Computed values

r2SCAN gives B1 Gd1 N2 [R-3c] a total magnetic moment per atom of 0.0 μ_B/atom.

r2SCAN+rVV10 predicts that CsCl-type ThBi (111) (top layer half a plane of Bi, then Th) has a Δz of surface Bi (positive away from the slab center) of 0.05 Å.